DFT results

orthorhombic KTl4I5 [Immm] by r²SCAN shifted to the HSE06 gap+SOC → long-wavelength refractive index 2.32, high-frequency dielectric constant ε_∞ 5.38, refractive index n (λ = 589 nm) 2.55, Δn (long-wavelength limit) 0.033, double refraction for 589 nm light 0.067, photon energy hν at the 1 per micron onset of direct absorption 2.52 eV
cubic Hg3ZnS4 [P-43m] by a fit to the RPA's screening (on r²SCAN's bands) → screening parameter μ 1.22 Å⁻¹
monoclinic AlVW2O8(111) slab [P2/c], outermost layer 2 O, subsurface 2 O and 2 O by r²SCAN+U → m_loc of the uppermost V sites 1.56 μB, m_loc of the uppermost W sites 0.38 μB
Fm-3m Pb(110) on P63/mmc Al5C3N(0001) by r²SCAN+rVV10 (remark: this method failed a lab check: work of separation) → work per unit area to separate the interface into two free surfaces 0.475 J m⁻²
rhombohedral HgCdTeSe [R3m], n-type carriers by r²SCAN+SOC (remark: The undoped crystal's own electrons and holes change the coefficient by 10 μV/K or more up to 10¹⁸ per cm³ at 300 K, up to 10¹⁹ at 600 K and up to 10¹⁹ at 900 K, and the second set's often at heavier doping and lower temperature too. Those values hang on the overlap, and on giving electrons and holes the same relaxation time. r2SCAN can close a real gap. HSE06 gives these bands a gap of 0.10 eV) → Seebeck coefficient at 600 K and a carrier concentration of 1e+18 cm⁻³ -43 μV K⁻¹, Seebeck coefficient at 600 K and a carrier concentration of 1e+19 cm⁻³ -86 μV K⁻¹, Seebeck coefficient at 600 K and a carrier concentration of 1e+20 cm⁻³ -42 μV K⁻¹
L11 AgSbTe2 by r²SCAN+SOC (remark: The undoped crystal's own electrons and holes change the coefficient by 10 μV/K or more up to 10²¹ per cm³ at 300 K, up to 10²¹ at 600 K and up to 10²¹ at 900 K, and the second set's often at heavier doping and lower temperature too. Those values hang on the overlap, and on giving electrons and holes the same relaxation time. r2SCAN can close a real gap. HSE06 gives these bands no gap) → undoped Seebeck coefficient at 300 K in the density-of-states scattering model -13 μV K⁻¹, undoped Seebeck coefficient at 600 K in the density-of-states scattering model -27 μV K⁻¹, undoped Seebeck coefficient at 900 K in the density-of-states scattering model -30 μV K⁻¹
Pb4PdTi3O11 [P4mm] by a learned potential, on a structure that the potential relaxed and DFT didn't → MLIP-relaxed volume (no DFT relaxation) 13.87 Å³/atom, energy of formation ΔE_f from a machine-learned interatomic potential at the geometry optimized with that potential rather than DFT -2.072 eV atom⁻¹, energy relative to competing phases from a machine-learning potential, on a geometry optimized with the potential but not with DFT 62 meV atom⁻¹
tetragonal KNaMgTe2 [I-4m2] by WC → electron effective mass 0.19 m₀
orthorhombic Cu2HgSiSe2S2 [Fmm2], H in an interstitial position (H_i), growth conditions giving the lowest defect formation energy by r²SCAN with HSE06 band edges → defect formation energy with E_F halfway between the VBM and CBM 1.36 eV
monoclinic Sr2PdSn3 [Cm] by r2SCAN → Pd 4d PDOS per atom integrated over occupied states 9.5, mean energy of the filled palladium 4d states measured from the Fermi level -3.00 eV, Sn 5s PDOS per atom integrated over occupied states 1.6, mean energy of the filled tin 5s states measured from the Fermi level -7.48 eV, Sn 5p PDOS per atom integrated over occupied states 3.1, mean energy of the filled tin 5p states measured from the Fermi level -2.63 eV
Nb5Cr [Cmmm], -1% biaxial strain in the (001) plane by PBEsol → D(E) averaged from about 0.2 eV below to about 0.2 eV above E_F 1.244 states/eV per atom, energy relative to the unstrained structure 2.810 meV atom⁻¹, avg. in-plane stress (+ = tension) -2.732 GPa
monoclinic La5Rh2(100) slab [C2/c], outermost layer La, subsurface Rh by r2SCAN → outward shift δz of outer La atoms with respect to mid-slab -0.14 Å